| Formula | Symmetry | Functional | Share of polar phonons in the pure crystal's scattering of holes at 600 K [%] | Ratio of the best axis's peak power factor with holes at 600 K by AMSET to the worst axis's at that doping | Peak power factor with holes at 600 K by AMSET along the best axis [μW/(cm K²)] | Conductivity with 10¹⁹ holes per cm³ at 600 K by AMSET [S/cm] | Mobility with 10¹⁹ holes per cm³ at 600 K by AMSET [cm²/(V s)] |
|---|---|---|---|---|---|---|---|
| Cd2GeSiP4 | I-4 | AMSET without the carriers' screening of phonons (r²SCAN's bands fitted to HSE06's, with spin-orbit coupling) | 93 | 1.0 | 29.5 | 64 | 40 |
| Cs2Se3Te | P21/c | AMSET without the carriers' screening of phonons (r²SCAN's bands fitted to HSE06's, with spin-orbit coupling) | 98 | 6.8 | 1.1 | 1 | 0.0 |